Computed values

Crystal	Space group	System	Method	Remark	Result
SrPt4Ag	F-43m	(100) surface, ending in 2 Pt over Sr	r²SCAN	-	work function 4.58 eV
C15 NbCo2	Fd-3m	+3% uniaxial strain along [111], other dimensions held	LDA	-	density of states within about 0.2 eV of the Fermi level 1.593 states/eV per atom; energy relative to the unstrained cell 14.83 meV/atom; uniaxial stress, positive in tension 12.66 GPa
Ca4Al6O12Te	I-43m	-	r²SCAN	-	largest n3r over the permittivity along the field 0.13 pm/V; refractive index 1.697
La3AgC	C2/m	-	r²SCAN	-	elastic constant (C11) 51.0 GPa; elastic constant (C12) 31.7 GPa; elastic constant (C13) 31.8 GPa; elastic constant (C22) 61.8 GPa; elastic constant (C23) 29.1 GPa; elastic constant (C33) 76.1 GPa
CaZn(CO3)2	R-3	interstitial Zn	r2SCAN with HSE06 band edges	further charges may be stable	emission width at 300 K (hole capture at charge +1) 0.86 eV
C5H3CuIN3S	P21/c	-	r2SCAN+rVV10	-	quadrupole coupling size (S) 35.0 MHz; highest NQR line (S) 17.6 MHz; field gradient Vzz (I) 112 ×10²¹ V/m²; field gradient's asymmetry (I) 0.13; quadrupole coupling size (I) 1865 MHz; highest NQR line (I) 558 MHz
Li2TcGaH6	Cm	-	r²SCAN	-	electrons per atom (filled shells, H 1s) 1.2; band centre from the valence band top (filled shells, H 1s) -3.82 eV
orthorhombic perovskite bismuth indate	Pna21	under biaxial strain of +0.5% in the (010) plane	PET-OMat-S (machine-learned potential)	-	lowest optical phonon at the zone centre (negative if imaginary) 60.65 cm⁻¹